At the DFT (r2SCAN) level, Mg₂Hg₅Te₇ [R3m] shows a unit-cell volume (hexagonal axes, 42 atoms) of 1471 Å³.

According to DFT (LDA), δ-WN has a unit cell volume (2 atoms) of 19.74 Å³.

At the rev-vdW-DF2 level, WNbSe2Te2 [P3m1] shows a volume of the conventional unit cell of 142.3 Å³ and a number of atoms in the cell of 6.

According to r2SCAN+rVV10, Li2TlBi2 [I4mm] has a unit cell volume of 250.6 Å³ and a number of formula units Z of 2.

According to DFT (r2SCAN), Li₄WO₅ [I4] has a cell volume of 176.8 Å³ and a number of formula units Z of 2.

According to PET-OMat-S (machine-learned potential), ZrTa₂N [P4/nmm] has a unit cell volume of 124.1 Å³ and a number of atoms in the cell of 8.

At the r2SCAN+rVV10 level, Li₄VBr₆F [I4̄m2] shows a unit cell volume (Z = 2) of 599.5 Å³.

According to rSCAN, LiI [Fm3̄m] has a unit cell volume of 219.4 Å³, a number of atoms in the cell of 8 and a volume per atom of 27.42 Å³.

At the PET-MAD-S 1.6+D3(BJ) (machine-learned potential) level, In₂GaAl₂P₅ [R3m] shows a unit cell volume (hexagonal axes) of 665.0 Å³, a number of formula units Z of 3 and a volume per atom of 22.17 Å³.

At the r2SCAN+rVV10 level, FeV₂Se₄ [I4̄m2] shows a cell volume (28 atoms) of 581.3 Å³ and a volume per atom of 20.76 Å³.

According to DFT-PBEsol, IrAl₂ [Fm3̄m] has a unit cell volume (Z = 4) of 199.8 Å³ and a volume per atom of 16.65 Å³.

At the HSEsol level, Sn₃CSi [R3m] shows a conventional cell volume (hexagonal axes, 30 atoms) of 678.4 Å³.

At the r2SCAN+U level, Ti3Ru2Ir3Si2O20 [Cmm2] shows a unit cell volume (Z = 2) of 597.6 Å³.

At the WC level, Pb₂SnTiO₆ [R3m] shows a cell volume (hexagonal axes) of 393.1 Å³ and a number of atoms in the cell of 30.

According to GFN1-xTB (tight binding), Ag₂CaCl₄ [C2/m] (remark: doubtful: it relaxed to a cell whose proportions differ from the given one's by over 8%) has a cell volume V (14 atoms) of 327.3 Å³.

According to HISS, Sr₂MgN₆C₆O₆ [R3̄] has a unit cell volume (hexagonal axes, 63 atoms) of 662.7 Å³.

At the PET-OMat-S (machine-learned potential) level, L12 Ni₃Fe shows a unit cell volume of 44.03 Å³ and a number of formula units Z of 1.

According to DFT (r2SCAN), brownmillerite Sr₂In₂O₅ has a conventional cell volume of 561.6 Å³, a number of atoms in the cell of 36 and a volume per atom of 15.60 Å³.

According to DFT-PBE, LaZn [Pm-3m] has a cell volume V (2 atoms) of 53.49 Å³.

According to GFN1-xTB (tight binding), ordered GaP₀.₅As₀.₅ [P4̄m2] has a conventional cell volume of 185.8 Å³, a number of atoms in the cell of 8 and a volume per atom of 23.23 Å³.

According to MACE-MPA-0 (machine-learned potential), Mn₃PtNi₈ [C2/m] has a unit cell volume of 286.5 Å³ and a number of atoms in the cell of 24.

At the DFT-PBEsol level, CeGa₃B₃ [R3m] shows a unit cell volume (hexagonal axes) of 355.0 Å³, a number of formula units Z of 3 and a volume per atom of 16.91 Å³.

According to r2SCANh, double perovskite Ba₂YbTaO₆ has a volume of the unit cell (40 atoms) of 589.6 Å³.

At the PET-OMat-S (machine-learned potential) level, Zr₃TiO₈ [C222] shows a unit cell volume of 332.8 Å³ and a number of formula units Z of 2.